Simulation summary

| Crystal | Symmetry | Functional | Result |
|---|---|---|---|
| TbHoFe₄ | F4̄3m | r2SCAN | unit cell volume (24 atoms) 390.5 Å³ |
| BeZn₂Te₂Se | Cm | PET-OMAD-S+D3(BJ) (machine-learned potential) | unit cell volume 559.3 Å³; number of atoms in the cell 24 |
| Ca3RuCu2 | P63/mcm | r2SCAN | unit cell volume (12 atoms) 291.4 Å³ |
| ZrTa₂WC₄ | C2/m | PBEsol | unit cell volume 177.8 Å³; number of formula units Z 2; volume per atom 11.11 Å³ |
| Na₂InSbBr₆ | R3 | LDA | unit cell volume (hexagonal axes) 892.3 Å³; number of formula units Z 3 |
| SrSnO₃ (strontium stannate) | Imma | HSE06 | unit cell volume 265.0 Å³; number of atoms in the cell 20; volume per atom 13.25 Å³ |
| Pb3Zn3S4Te2 | P3m1 | BEEF-vdW | unit cell volume (Z = 1) 362.5 Å³ |
| Ag₂SrSnCl₆ | R3 | PBE0 | unit cell volume (hexagonal axes) 852.2 Å³; number of atoms in the cell 30; volume per atom 28.41 Å³ |
| Na₃Li₃Cl₄I₂ | P2/m | PET-MAD-S 1.6+D3(BJ) (machine-learned potential) | unit cell volume (12 atoms) 265.1 Å³ |
| MnNiAl₂ | P4/mmm | rVV10 | unit cell volume 50.45 Å³; number of formula units Z 1 |
| zinc blende aluminum arsenide | - | PBEsol | unit cell volume (Z = 4) 183.4 Å³ |
| HfSnO4 | Pmmn | PBEsol | unit cell volume 133.7 Å³; number of atoms in the cell 12 |
| ZrAu₃ | Pmmn | HSE06 | unit cell volume 145.5 Å³; number of formula units Z 2; volume per atom 18.19 Å³ |
| ScAlO3 | R32 | PBEsol | unit cell volume (hexagonal axes) 302.3 Å³; number of formula units Z 6; volume per atom 10.08 Å³ |
| NaPt | P63/mmc | r2SCAN | unit cell volume (Z = 6) 229.0 Å³ |
| Sc5In3N8 | Immm | r2SCAN | unit cell volume 379.8 Å³; number of atoms in the cell 32 |